crystal & space group & functional & remark & result \\
\hline
jarosite-type RbFe$_3$(SeO$_4$)$_2$(OH)$_6$ & - & r2SCAN+U shifted to the HSE06 gap & - & refractive index perpendicular to the c axis at 589 nm 1.87; refractive index along the c axis at 589 nm 1.82 \\
Mg4LaZn & P4/mmm & r²SCAN & doubtful & N(E) within ~0.2 eV of E$_F$ 0.418 states/eV per atom \\
Y$_2$CoGa$_4$Ge$_2$ & I4/mmm & r²SCAN & - & nearest-neighbour bond length d(Co–Ga) 2.43 Å; nearest-neighbour bond length d(Ga–Ge) 2.86 Å; nearest-neighbour bond length d(Y–Ge) 2.94 Å \\
β-LiGaO$_2$ & - & r²SCAN & - & valence-band separation E$_{v1}$ − E$_{v2}$ 0.01 eV \\
Ba$_2$Pd$_3$As$_2$ & P2$_1$/c & r2SCAN+rVV10 & - & density of electronic states at ε$_F$ 0.15 per eV per atom \\
TlIn$_2$PuCl$_6$ & P2$_1$/c & r2SCAN+U & - & nearest-neighbour bond length d(Pu–Cl) 2.73 Å; nearest-neighbour bond length d(In–Cl) 3.03 Å; nearest-neighbour bond length d(Tl–Cl) 3.19 Å \\
Bi$_2$PdO$_5$ & Pnma & r²SCAN & - & distance to the convex hull 106 meV per atom; cohesion energy 3.77 eV/atom; D$_{calc}$ 8.42 g/cm^3; formation energy E$_f$ calculated with spin–orbit coupling (SOC) -0.806 eV/atom \\
Zr$_2$RuPdSb$_2$ & I$\bar{4}$2d & r²SCAN & - & Fröhlich coupling constant α for electrons 0.362; E$_b$ (electron polaron) 11 meV; conduction-band polaron mass 0.85 m_0; Fröhlich α (holes) 0.344; stabilisation energy of the hole polaron 10 meV; average LO phonon energy 30 meV \\
K$_3$NaSi$_4$ & P2$_1$/c & r²SCAN & - & single-crystal elastic constant C44 10.9 GPa; single-crystal elastic constant C55 12.0 GPa; single-crystal elastic constant C66 8.8 GPa; single-crystal elastic constant C15 1.5 GPa; single-crystal elastic constant C25 -0.3 GPa; single-crystal elastic constant C35 -1.4 GPa \\
Sc2Pt3Si2 & Pbam & r²SCAN & - & colour parameter L* 77; CIELAB red-green coordinate a* 0.00; CIE b* 5; chroma (C*$_{ab}$) 5 \\
Mg$_3$Cu$_2$Ga$_9$ & Immm & r²SCAN & - & density of electronic states at ε$_F$ 0.27 per eV per atom \\
InAl$_3$Sb$_4$ & Fmmm & r2SCAN-L & - & V/N 24.8 A^3/atom \\